According to r2SCAN meta-GGA, the YB₂/6H-SiC(0001) metal-semiconductor junction has an interfacial energy of 1.65 J/m^2.